crystal; symmetry; system; method; remark; result
BeGeSb2; I-42d, #122; hole carriers; r²SCAN with spin–orbit coupling; The undoped crystal's own electrons and holes change the coefficient by 10 μV/K or more up to 10¹⁹ per cm³ at 300 K, up to 10¹⁹ at 600 K and up to 10²⁰ at 900 K, and the second set's often at heavier doping and lower temperature too. Those values hang on the gap, and on giving electrons and holes the same relaxation time. r2SCAN usually makes a gap too narrow. HSE06 gives these bands a gap of 0.36 eV; "maximum power factor divided by relaxation time at 300 K 4.3 ×10¹⁰ W/(m K² s); maximum power factor divided by relaxation time at 600 K 17 ×10¹⁰ W/(m K² s); maximum power factor divided by relaxation time at 900 K 36 ×10¹⁰ W/(m K² s)"
Cu2Mg2Sr3Sb4; P-3m1, #164; hole carriers; HSE06 with spin–orbit coupling; -; "maximum power factor per unit relaxation time (PF/τ) for Seebeck magnitudes ≥ 100 μV/K at 600 K 5.5 ×10¹⁰ W/(m K² s); maximum power factor per unit relaxation time (PF/τ) for Seebeck magnitudes ≥ 100 μV/K at 900 K 11 ×10¹⁰ W/(m K² s)"